monoclinic AuNiTe4 in No. 10
functional: r2SCAN
remark: the magnetic order is undecided
net magnetic moment: 0.57 μB per formula unit

orthorhombic MnAuBa4O6 in No. 63
functional: PBE+U
remark: another spin order may be lower
total spin moment: 4.00 μB/formula unit

orthorhombic Os2NiNb in No. 63
functional: r2SCAN
magnetic moment per formula unit: 0.00 μB

monoclinic Bi8Ge7RuTe20 in No. 8
functional: r2SCAN+rVV10
M_tot per f.u.: 0.00 μB

MnAg10O2 in R-3m
functional: r2SCAN
magnetic moment: 0.00 μB/formula unit

hexagonal Co7Mn in No. 187
functional: HSEsol
magnetic moment: 16.45 μB/formula unit

MAB phase manganese aluminium boride
functional: r2SCAN
net magnetic moment: 0.00 μB per formula unit

CuBi2MnO6 in C2/m
functional: PBEsol
remark: not the ground state
M_tot per f.u.: 3.91 μB

hexagonal Ni3ScSi2 in No. 191
functional: r2SCAN
net magnetic moment: 0.74 μB per formula unit

ZrTi3Ge2 in I4mm
functional: r2SCAN
total spin moment: 0.00 μB per formula unit

orthorhombic AlInSiSe4 in No. 23
functional: HSE06
M_tot per f.u.: 0.00 μB

tetragonal Bi2Hg2Cs in No. 139
functional: r2SCAN
magnetic moment: 0.00 μB per formula unit